I4/mmm NbGa3(112) on a P4/mmm Ca3BN3(110) substrate by r²SCAN+rVV10 (remark: this method failed a lab check: work of separation) → work of separation 1.18 J/m²